| Compound | Space group | Case | Method | Remark | Result |
|---|---|---|---|---|---|
| ReCl6 | R-3 | - | r2SCAN+rVV10 | - | density of states at the Fermi level with spin-orbit coupling 0.48 per eV per atom |
| titanium nitride (TiN) | - | - | revPBE+D3 | - | zone-center TO phonon frequency 556 1/cm |
| orthorhombic Ag₂PbS₂Te | Imm2, #44 | - | HSE06 | doubtful: it includes the strain energy of another functional's geometry | formation enthalpy -0.14 eV atom⁻¹ |
| orthorhombic TaWV₂S₈ | Pmm2, #25 | +2.4% biaxial strain in the (010) plane | TM | - | net spin moment 0.17 μ_B/atom |
| tetragonal Hf₂Pd₉Pt | P4/mmm, #123 | - | r²SCAN | - | formation enthalpy -0.61 eV atom⁻¹ |
| La2NiRhZn4 | Amm2 | (010) surface, ending in La2NiRhZn4 over La2NiRhZn4 | r²SCAN | - | mean in-plane tensile surface stress 1.2 N/m |
| monoclinic Bi₂AsS₂ | C2/m, #12 | - | r2SCAN and r2SCAN+rVV10 | - | optical dielectric constant 15.1; ionic dielectric constant 26.2; refractive index 3.89; birefringence δ 0.288; reflectivity below the band gap 0.349; electronic contribution to the polarizability 25.3 Å³ per formula unit |
| trigonal AlSiS₃ | P3̄1m, #162 | - | HSE06 | - | computed band gap 3.11 eV |
| tetragonal Zr₄AlGe | P4/mcc, #124 | - | r²SCAN | - | Zr-4d N(EF) per eV per Zr atom 0.86; Al-3p N(EF) per eV per Al atom 0.37; Ge-4s N(EF) per eV per Ge atom 0.014; Ge-4p N(EF) per eV per Ge atom 0.17 |
| cubic Li₃Tl | Fm3̄m, #225 | - | r2SCAN+SOC | - | density of states within about 0.4 eV of the Fermi energy 0.380 states/eV per atom |
| Ba2MgAg3Bi4 | P-4m2 | - | r2SCAN+rVV10 | - | R at λ = 450 nm 50 %; R at λ = 550 nm 45 %; R at λ = 633 nm 45 %; R at λ = 650 nm 45 % |
| rhombohedral Li₂YScC₂ | R3m, #160 | - | HSE06 | - | computed band gap 1.56 eV |